{"compound": "TaTi2", "space_group": "No. 227", "method": "DFT-PBEsol", "unit cell volume [Å³]": 402.3, "number of formula units Z": 8, "volume per atom [Å³]": 16.76}
{"compound": "CsLaTiO4", "space_group": "No. 129", "method": "DFT-PBE", "volume of the conventional unit cell (Z = 2) [Å³]": 241.2}
{"compound": "BaMgC2N4", "space_group": "No. 166", "method": "WC", "unit cell volume (hexagonal axes, Z = 3) [Å³]": 370.9}
{"compound": "BaSrAg2Te2F2", "space_group": "No. 99", "method": "r²SCAN-L", "unit cell volume (8 atoms) [Å³]": 191.6}
{"compound": "Rb3MoN3", "space_group": "C2/m", "method": "DFT-HSE06", "unit cell volume [Å³]": 633.1, "number of formula units Z": 4}
{"compound": "HgBeSe2", "space_group": "No. 84", "method": "r²SCAN+rVV10", "unit-cell volume (Z = 2) [Å³]": 215.0}
{"compound": "KV2O4(IO3)3", "space_group": "No. 46", "method": "r²SCAN+D4", "unit-cell volume (Z = 4) [Å³]": 1121}
{"compound": "Sr4MgTi3O10", "space_group": "No. 119", "method": "DFT-PBE", "unit cell volume [Å³]": 498.7, "number of atoms in the cell": 36, "volume per atom [Å³]": 13.85}
{"compound": "GeSn3O8", "space_group": "No. 65", "method": "DFT-PBEsol", "unit cell volume [Å³]": 275.6, "number of atoms in the cell": 24}
{"compound": "zincospiroffite (Zn2Te3O8)", "method": "DFT-r2SCAN", "unit cell volume (52 atoms) [Å³]": 769.1}
{"compound": "Co3Mn(PO4)4", "space_group": "No. 6", "method": "r²SCAN+U", "unit-cell volume (Z = 1) [Å³]": 268.1}
{"compound": "Ruddlesden–Popper Sr3Ti2O7", "space_group": "I4/mmm", "method": "DFT-PBE", "volume of the conventional unit cell (24 atoms) [Å³]": 317.9}
{"compound": "MnCo4In5", "space_group": "P4/mmm", "method": "PET-OMat-S (machine-learned potential)", "cell volume V [Å³]": 157.2, "number of formula units Z": 1, "volume per atom [Å³]": 15.72}
{"compound": "CaTaO3", "space_group": "No. 74", "method": "DFT-PBEsol", "cell volume V (Z = 4) [Å³]": 244.1, "volume per atom [Å³]": 12.20}
{"compound": "Cs5AgBr4", "space_group": "No. 139", "method": "r²SCAN+rVV10", "conventional cell volume [Å³]": 955.8, "number of atoms in the cell": 20, "volume per atom [Å³]": 47.79}
{"compound": "Pt2In3", "space_group": "No. 164", "method": "DFT-PBEsol", "unit cell volume (5 atoms) [Å³]": 99.14}
{"compound": "NaLaBiFeO6", "space_group": "P21", "method": "r²SCAN+U", "unit cell volume [Å³]": 256.4, "number of formula units Z": 2}
{"compound": "MgHg2Zn3O6", "space_group": "No. 156", "method": "r²SCANh", "cell volume V [Å³]": 159.9, "number of atoms in the cell": 12}
{"compound": "V2CoIr5", "space_group": "No. 55", "method": "DFT-r2SCAN", "conventional cell volume [Å³]": 214.2, "number of formula units Z": 2, "volume per atom [Å³]": 13.39}
{"compound": "C9H5N", "space_group": "No. 2", "method": "r²SCAN+D4", "cell volume V [Å³]": 328.7, "number of formula units Z": 2}
{"compound": "TiVWSi6", "space_group": "Fmm2", "method": "PET-MAD-S 1.6 (machine-learned potential)", "unit cell volume [Å³]": 474.4, "number of formula units Z": 4, "volume per atom [Å³]": 13.18}
{"compound": "CdInPS", "space_group": "No. 160", "method": "vdW-DF2", "volume of the conventional unit cell (hexagonal axes, Z = 3) [Å³]": 339.3}
{"compound": "Co3CuAl2", "space_group": "No. 99", "method": "MACE-MPA-0 (machine-learned potential)", "cell volume V [Å³]": 70.23, "number of atoms in the cell": 6, "volume per atom [Å³]": 11.71}
{"compound": "NbV4Rh", "space_group": "No. 216", "method": "DFT-r2SCAN", "conventional cell volume [Å³]": 341.4, "number of atoms in the cell": 24}